Calculated properties

| formula | space group | method | result |
|---|---|---|---|
| InAg | Pmma, No. 51 | r²SCAN | unit cell volume 81.56 Å³; number of atoms in the cell 4 |
| CrMoB4 | Immm, No. 71 | PBEsol | volume of the unit cell 97.78 Å³; number of atoms in the cell 12; volume per atom 8.148 Å³ |